First-principles data

Q: What does r²SCAN+rVV10 give for CsAg3Br6 (space group P1)?
A: The avg. Bader vol. (Cs) is 36.3 Å^3, the avg. Bader vol. (Ag) is 19.7 Å^3 and the avg. Bader vol. (Br) is 33.2 Å^3.

Q: What does DFT (r2SCAN) give for Ca2ScRh4Sb3 (calcium scandium rhodium antimonide) (space group P-4m2)?
A: The G is 32.0 GPa, the modulus of elasticity is 87.6 GPa, the Poisson's ratio is 0.37, the mass per unit volume is 7.19 g/cm³, the B is 108 GPa and the A^U is 0.49.

Q: What does r²SCAN+rVV10 give for C9H14ClNO4 (space group P-1)?
A: The energy spacing of the two uppermost valence bands is 0.00 eV.

Task: estimate the DFT (r2SCAN) result for MgTa3B8 (magnesium tantalum boride) (space group P6/mmm).
Answer: small-sphere absorption in water over the 400–700 nm range 17 μm²/μm³ and small-sphere absorption in water over the 700–1350 nm range 3.4 μm²/μm³

Q: What does r²SCAN+rVV10 shifted to the HSE06 gap give for Pt(NO3)2 (space group P21/c)?
A: The direct absorption onset at α = 1 μm⁻¹ is 3.88 eV, the computed energy difference ΔE (absorption onset minus band gap) is 0.29 eV, the direct absorption onset at α = 10 μm⁻¹ is 4.07 eV, the α at 589 nm (direct transitions only) is 0.00 per μm and the theoretical maximum power conversion efficiency of a 0.5 μm thick solar cell from direct absorption is 0.3 %.

Q: What does DFT (r2SCAN) give for the Ca-Rh-In compound Ca3Rh2In2 (space group Pbcm)?
A: The bulk resistivity times mean free path along the axis where the product is largest is 47.1 ×10⁻¹⁶ Ω m².

Q: What does r²SCAN with HSE06 band edges give for antisite In on the S sublattice in chalcopyrite AgInS2 (space group I-42d) (remark: further charges may be stable)?
A: The (2+/3+) defect level above the top of the valence band is 0.24 eV, the (2+/3+) defect level below the bottom of the conduction band is 1.23 eV, the (+/2+) defect level above the top of the valence band is 0.31 eV, the (+/2+) defect level below the bottom of the conduction band is 1.16 eV, the (0/+) defect level above the top of the valence band is 1.12 eV and the (0/+) defect level below the bottom of the conduction band is 0.34 eV.

Task: estimate the hybrid DFT (HSE06) result for N on Se's site in Cu2HgSnTe2Se2 (space group C2).
Answer: (−/0) defect level above the top of the valence band 0.04 eV and (−/0) defect level below the bottom of the conduction band 0.33 eV

Experiment gives MnTe (P63/mmc) a Néel temperature of 307 K (thermopower in magnetic field). Experiment gives MnTe (phase not stated) a Curie-Weiss temperature of -690 K (hexagonal layered magnetic-ion lattice).
Task: estimate the DFT (r2SCAN) result for NaCl-type MnTe.
Answer: Neel temperature 76 K, MFA critical temperature Tc 124 K, Weiss temperature θW -293 K, bandwidth of spin-wave excitations 15 meV and fastest spin-wave speed 9.6 km/s

Q: What does HSE06 with spin–orbit coupling give for hole carriers in Zn2SnGeAs4 (space group I-4)?
A: The Seebeck coefficient (1e+18 cm⁻³ doping, 300 K) is 431 uV/K, the Seebeck coefficient (1e+19 cm⁻³ doping, 300 K) is 240 uV/K, the Seebeck coefficient (1e+20 cm⁻³ doping, 300 K) is 96 uV/K and the Seebeck coefficient (1e+21 cm⁻³ doping, 300 K) is 38 uV/K.

Q: What does r²SCAN+U+rVV10 give for Bi2VO4 (bismuth vanadium oxide) (space group C2/m)?
A: The mass per unit volume is 7.56 g/cm³, the energy relative to competing phases is 50 meV atom⁻¹ and the total DOS at the Fermi energy is 0.06 per eV per atom.

Task: estimate the r²SCAN shifted to the HSE06 gap result for BiSbO3 (space group C2/c).
Answer: direct absorption onset at α = 1 μm⁻¹ 3.46 eV, computed energy difference ΔE (absorption onset minus band gap) 0.39 eV, direct absorption onset at α = 10 μm⁻¹ 3.70 eV, α at 589 nm (direct transitions only) 0.00 per μm and theoretical maximum power conversion efficiency of a 0.5 μm thick solar cell from direct absorption 1.4 %